Calculations on In12GaSn3 [P4/mmm, no. 123] with r2SCAN meta-GGA yield a Fermi-level density of states of 0.45 per eV per atom.

Calculations on KGaH4 [Pnma] with r2SCAN meta-GGA yield a hydrogen 1s occupation number per atom of 1.2 and an occupied H 1s band center relative to the valence band maximum of -1.45 eV.

Calculations on Ag2Au3Ga [C2/c, no. 15] with r2SCAN meta-GGA yield an absorption cross section per particle volume (C_abs/V) for a small sphere immersed in water, 400 to 700 nm of 27 μm²/μm³ and an absorption cross section per particle volume (C_abs/V) for a small sphere immersed in water, 700 to 1350 nm of 1.8 μm²/μm³.

With r2SCAN with hybrid band edges, we obtain for amorphous Sr0.8Mg0.2O1 on GaN (remark: a learned potential made the glass; this method failed a lab check: barrier for electrons) a CBO (Sr0.8Mg0.2O1 relative to GaN) of 1.202 eV.

With r2SCAN+rVV10, we obtain for BaTiSe3 [Cmc21] an average partial charge on barium by Bader partitioning of 1.52 e, an average partial charge on titanium by Bader partitioning of 1.68 e and an average partial charge on selenium by Bader partitioning of -1.07 e.

With HSE06 hybrid DFT, we obtain for Sr2RuAuZn6 [C2/m, no. 12] (remark: doubtful) a calculated Eg of 0.00 eV.

Calculations on Mn2PtSb6 [P-31m] with r2SCAN meta-GGA yield a PDOS(EF) of manganese 3d orbitals per eV per atom of Mn of 0.37, a PDOS(EF) of platinum 5d orbitals per eV per atom of Pt of 0.22, a PDOS(EF) of antimony 5s orbitals per eV per atom of Sb of 0.033 and a PDOS(EF) of antimony 5p orbitals per eV per atom of Sb of 0.27.

Calculations on a F substitutional on O in Li7TaO6 [R3, no. 146] (site 9b at 0.05 0.68 0.09) with r2SCAN with HSE06 band edges yield a ZPL position for hole capture by a center of charge 0 of 5.22 eV, an average phonon energy for hole capture in charge state 0 of 85 meV and an emission peak energy for radiative hole capture in charge state 0 of 3.98 eV.

Calculations on an Al2O3 (100) (C2/m)/HgF2 (110) (Fm-3m) heterostructure with r2SCAN+rVV10 with HSE06 band edges yield a VBO (Al2O3 relative to HgF2) of 0.76 eV and a CBO (Al2O3 relative to HgF2) of 4.92 eV.

With r2SCAN meta-GGA, we obtain for the (100) surface of Sr6MgAg [I4/mmm] (8.6 Å film) a nearest-neighbor distance averaged over all atoms of 3.607 Å, an extent of the slab's atomic coordinates along the surface normal of 5.973 Å and a minimum distance between any two atoms of 3.197 Å.

With OFR2, we obtain for a neutral P-on-B antisite defect in InBPAs [Pmm2, no. 25] (32-atom cell, from the pure elements) (remark: doubtful: it includes the strain energy of another functional's geometry) an energy of formation of 0.48 eV.

Calculations on the (11-21) surface of hexagonal C40 TiSi2 with r2SCAN meta-GGA yield a NH3 adsorption energy ΔE_ads in the molecular state from r2SCAN of -1.35 eV.